Calculated properties

Calculations on the La vacancy in strontium lanthanum indium oxide SrLaInO4 (space group Pca2_1) (in the growth that favours it most) with r2SCAN with HSE06 band edges yield a formation energy E_f of the defect with charge +3 for a Fermi level at the top of the valence band of 3.43 eV, a formation energy E_f of the defect with charge +1 for a Fermi level at the top of the valence band of 3.63 eV, a formation energy E_f of the defect with charge 0 for a Fermi level at the top of the valence band of 4.46 eV, a formation energy E_f of the defect with charge -2 for a Fermi level at the top of the valence band of 6.19 eV and a formation energy E_f of the defect with charge -3 for a Fermi level at the top of the valence band of 7.50 eV.

Calculations on the potassium lithium calcium bromide K2LiCaBr5 (space group Cmc2_1) with r2SCAN+rVV10 yield a minimum Li–Br interatomic distance of 2.42 angstrom, a minimum Ca–Br interatomic distance of 2.83 angstrom and a minimum K–Br interatomic distance of 3.21 angstrom.

With r²SCAN, we obtain for Fe3Te4 (space group R-3) a magnitude of the Fe spin magnetic moment with spin-orbit coupling of 2.70 μB and a total spin magnetic moment with spin-orbit coupling of 7.33 μB per formula unit.

With MACE-MPA-0 (machine-learned potential), we obtain for the hafnium zirconium tantalum germanide HfZrTa2Ge2 (space group I4mm) (-1% uniaxial strain along [110]) a lowest optical-branch frequency at the BZ center (negative for an imaginary mode) of 85.07 cm-1.

Calculations on the copper nickel tin sulfide Cu2NiSn3S8 (space group R-3m) with r2SCAN shifted to the HSE06 gap yield a RI (long-wavelength limit) of 2.95, a high-frequency dielectric constant ε∞ of 8.73, a real part of the complex refractive index at 589 nm of 3.47, a long-wavelength refractive-index anisotropy of 0.020, a birefringence (λ = 589 nm) of 0.189 and an absorption threshold for vertical transitions at α = 1 μm⁻¹ of 1.57 eV.

With r2SCAN+rVV10 with HSE06 band edges, we obtain for ruthenium dioxide (101) (P4_2/mnm) on neodymium oxyselenide (0001) (P-3m1), lattice match 2 (remark: this method failed a lab check: a barrier's change between two metals on one substrate; 4f levels left out) an n-type Schottky barrier of 2.05 eV and a p-type Schottky barrier of 0.931 eV.

Calculations on the (0001) face of scandium manganese silicide ScMnSi (space group P-62m) (Mn3Si2-terminated, with Sc3Si beneath and, on the other side, Sc3Si-terminated, with Mn3Si2 beneath) with r²SCAN yield an averaged surface energy E_surf of 1.86 J/m^2 and a directionally averaged mean tensile surface stress f of 0.9 N/m.

Calculations on Cd3Zn3S2Se4 (space group P3m1) with HSE yield a lowest optical-branch frequency at the BZ center (negative for an imaginary mode) of 26.03 cm-1.

Calculations on the (10-10) face of nickel zinc silicide Ni2ZnSi2 (space group P-3m1) (no spin) with r²SCAN yield a vacuum work function of 4.57 eV.

Calculations on the lanthanum rhodium germanide La2RhGe2 (space group C2/m) with r²SCAN yield a L* value of 73, an a* (CIELAB colour) of 3, a CIELAB yellow-blue coordinate b* of 2 and a CIE 1976 a,b chroma of 3.

Calculations on H in an interstitial position in magnesium beryllium tin arsenide MgBeSn2As4 (space group I-4) (in the growth that favours it most) with r2SCAN+rVV10 with HSE06 band edges yield a midgap formation energy of 1.65 eV.

With HSE, we obtain for the complex formed by a N atom occupying an O lattice site and a Si atom occupying an Y lattice site in C-type yttrium sesquioxide (remark: N_O–Si_Y(+5) has rearranged away from the named sites; N_O–Si_Y(+5) may not be converged; shallow levels aren't counted) a highest stable charge state of 5 e.